First-principles data

At the TM level, YBiO$_{2}$F$_{2}$ (space group P$\bar{4}$m2) shows a volume of the unit cell of 84.20 Å³ and a number of formula units Z of 1.
At the HSE06+D3 level, ordered MgBr$_{0.5}$I$_{1.5}$ (space group Pm) shows a volume of the unit cell of 200.7 Å³ and a number of atoms in the cell of 6.
At the PBE level, Sr$_{3}$Hg$_{2}$ intermetallic (space group P4/mbm) shows a volume of the unit cell (Z = 2) of 373.0 Å³ and a volume per atom of 37.30 Å³.
At the r2SCAN+rVV10 level, Cs$_{2}$SeBr$_{4}$ (space group I4/mmm) shows a volume of the unit cell of 576.7 Å³ and a number of atoms in the cell of 14.
At the PBEsol level, the cobalt platinum nitride Co$_{3}$PtN (space group Pm$\bar{3}$m) shows a volume of the unit cell of 52.71 Å³ and a number of formula units Z of 1.
At the MACE-MPA-0 (machine-learned potential) level, Al$_{4}$AsBi$_{3}$ (space group Pmm2) shows a volume of the unit cell of 243.1 Å³ and a number of atoms in the cell of 8.
According to r2SCAN, CoNiRh$_{4}$Ga$_{2}$ intermetallic (space group P4/mmm) has a volume of the unit cell (Z = 1) of 104.6 Å³.
At the PET-OMAD-S (machine-learned potential) level, the magnesium zinc oxide Mg$_{2}$Zn$_{3}$O$_{5}$ (space group Imm2) shows a volume of the unit cell of 237.0 Å³ and a number of formula units Z of 2.
At the PET-OMat-S (machine-learned potential) level, the tantalum tungsten silicide TaWSi (space group P$\bar{6}$2m) shows a volume of the unit cell of 139.7 Å³, a number of formula units Z of 3 and a volume per atom of 15.52 Å³.
According to PBEsol, the rubidium potassium calcium arsenide RbKCa$_{2}$As$_{2}$ (space group P4mm) has a volume of the unit cell of 200.3 Å³ and a number of formula units Z of 1.
At the HSE06 level, BaCa4TeSe4 (space group C2/m) shows a volume of the unit cell of 589.0 Å³ and a number of formula units Z of 2.
At the PET-OMAD-S (machine-learned potential) level, ordered Zn$_{0.25}$Cd$_{0.75}$P$_{2}$ (space group C222) shows a volume of the unit cell of 498.9 Å³ and a number of atoms in the cell of 24.
According to r2SCAN+SOC, Mg$_{4}$LaZn$_{3}$ intermetallic (space group P4/mmm) has a volume of the unit cell (Z = 1) of 179.4 Å³ and a volume per atom of 22.43 Å³.
According to PBE, Si-XII has a volume of the unit cell (hexagonal axes) of 438.8 Å³ and a number of atoms in the cell of 24.
At the r2SCAN+D3(BJ) level, Al$_{2}$Se$_{2}$S$_{3}$ (space group C2/m) shows a volume of the unit cell (Z = 2) of 315.0 Å³ and a volume per atom of 22.50 Å³.
According to PET-OMAD-S (machine-learned potential), the nickel phosphide NiP$_{2}$ (space group Pnnm) has a volume of the unit cell of 80.94 Å³, a number of formula units Z of 2 and a volume per atom of 13.49 Å³.
At the r2SCAN+U level, the tantalum vanadium oxide TaVO$_{5}$ (space group P2$_{1}$/c) shows a volume of the unit cell of 913.9 Å³ and a number of formula units Z of 8.
According to r2SCAN, LaAsO (space group P2$_{1}$/m) has a volume of the unit cell of 262.4 Å³, a number of atoms in the cell of 12 and a volume per atom of 21.87 Å³.
At the LDA level, AuMg (space group P63/mmc) shows a volume of the unit cell (Z = 2) of 79.08 Å³ and a volume per atom of 19.77 Å³.
According to PBE, Ni2Cu5 (space group C2/m) has a volume of the unit cell (14 atoms) of 163.1 Å³.
At the PBEsol level, Nb4WCr (space group P4/mmm) shows a volume of the unit cell of 96.84 Å³, a number of atoms in the cell of 6 and a volume per atom of 16.14 Å³.
According to SevenNet-0 (machine-learned potential), MgNi$_{5}$ intermetallic (space group Cmmm) has a volume of the unit cell (Z = 2) of 139.3 Å³ and a volume per atom of 11.61 Å³.
At the HSE06+D3 level, Hg4CdO5 (space group C2) shows a volume of the unit cell of 309.8 Å³ and a number of formula units Z of 2.
At the r2SCAN level, Al7P2As5 (space group R3m) shows a volume of the unit cell (hexagonal axes) of 932.0 Å³ and a number of atoms in the cell of 42.
According to rVV10, ordered Mo$_{0.75}$W$_{0.25}$S$_{2}$ (space group Imm2) has a volume of the unit cell of 445.4 Å³ and a number of atoms in the cell of 24.
According to r2SCAN, Li$_{5}$GaGe$_{2}$O$_{8}$ (space group P2$_{1}$) has a volume of the unit cell (Z = 2) of 338.9 Å³ and a volume per atom of 10.59 Å³.
According to PET-MAD-S 1.6 (machine-learned potential), Ag (space group Fm$\bar{3}$m) has a volume of the unit cell of 69.85 Å³, a number of atoms in the cell of 4 and a volume per atom of 17.46 Å³.
According to r2SCAN+U, Li3Mn2O5 (space group P-1) has a volume of the unit cell of 171.6 Å³, a number of formula units Z of 2 and a volume per atom of 8.580 Å³.
According to PET-MAD-S 1.6 (machine-learned potential), zinc-blende CdSe (space group F$\bar{4}$3m) has a volume of the unit cell of 230.8 Å³ and a number of atoms in the cell of 8.
At the r2SCAN+D3(BJ) level, the gold indium gallium telluride Au$_{2}$InGaTe$_{4}$ (space group P1) shows a volume of the unit cell of 244.5 Å³, a number of atoms in the cell of 8 and a volume per atom of 30.57 Å³.
According to WC, AlGaP2 (space group P4/mmm) has a volume of the unit cell of 65.39 Å³ and a number of formula units Z of 1.
At the PET-OMAD-S (machine-learned potential) level, Au$_{2}$In$_{2}$Te$_{3}$S (space group C2) shows a volume of the unit cell of 473.4 Å³ and a number of atoms in the cell of 16.